First-principles data

A Ga_Ge center in CuGeAsS (R3m) (on 1 of 13 sublattice sites) was studied in DFT (PBEsol), where its substitution energy equals -0.7 eV. GaSb/Al0.625Ga0.375Sb on GaSb(001) was studied in HSE06 with spin–orbit coupling, where its conduction band offset (Al0.625Ga0.375Sb relative to GaSb) equals 0.436 eV, its valence band offset (GaSb relative to Al0.625Ga0.375Sb) equals 0.277 eV, its theoretical band gap E_g of GaSb equals 0.589 eV and its theoretical band gap E_g of Al0.625Ga0.375Sb equals 1.30 eV.